First-principles data

We ran DFT-PBEsol on the (11-20) surface of Cs5AuAs2 (space group R-3m) (12.3 Å film) and found that its surface EA is 1.6 eV.
We ran DFT (LDA) on orthorhombic CuAl₅ (space group Pmmm) and found that its atomic volume is 15 Å³ per atom.